Simulation summary

amorphous Si79B11Li10 oxide by r2SCAN+rVV10 (remark: a learned potential made the glass) → electronic dielectric constant εel 2.15, zero-frequency dielectric constant 4.10
B₀.₆₃Ca₀.₃₇O₀.₈₉₂N₀.₂₈₂ glass by r2SCAN+rVV10 (remark: a learned potential made the glass) → electronic dielectric constant εel 2.96, zero-frequency dielectric constant 9.23
32.5In₂O₃·25.2WO₃·23.8SnO₂·18.5ZnO glass by r2SCAN+rVV10 (remark: a learned potential made the glass) → electronic dielectric constant εel 4.26, zero-frequency dielectric constant 17.1
Al₀.₅₈Si₀.₄₂O₁.₂₈₆N₀.₂₈₂ glass by r2SCAN+rVV10 (remark: a learned potential made the glass) → electronic dielectric constant εel 2.80, zero-frequency dielectric constant 7.02
an amorphous solid of 3.9% Ag, 33.6% Sb, 62.5% Te by atoms by r2SCAN+rVV10 (remark: a learned potential made the glass) → electronic dielectric constant εel 20.2, zero-frequency dielectric constant 52.1
61TiO₂·39ZrO₂ glass by r2SCAN+rVV10 (remark: a learned potential made the glass) → electronic dielectric constant εel 5.21, zero-frequency dielectric constant 28.4
La₀.₅₉Hf₀.₄₁O₁.₀₇₇N₀.₄₁₉ glass by r2SCAN+rVV10 (remark: a learned potential made the glass) → electronic dielectric constant εel 5.10, zero-frequency dielectric constant 27.4
amorphous Ti67Nb17Ga9Zr7 oxide by r2SCAN+rVV10 (remark: a learned potential made the glass) → electronic dielectric constant εel 5.23, zero-frequency dielectric constant 29.0
amorphous Ge31Se52Te17 by r2SCAN+rVV10 (remark: a learned potential made the glass) → electronic dielectric constant εel 7.49, zero-frequency dielectric constant 10.8